DFT results

HSE06 + SOC run on MgTeO3 (space group Pnma), holes finished: thermoelectric power at 900 K and a carrier density of 1e+18 cm⁻³ = 800 μV/K, thermoelectric power at 900 K and a carrier density of 1e+19 cm⁻³ = 602 μV/K, thermoelectric power at 900 K and a carrier density of 1e+20 cm⁻³ = 403 μV/K, thermoelectric power at 900 K and a carrier density of 1e+21 cm⁻³ = 206 μV/K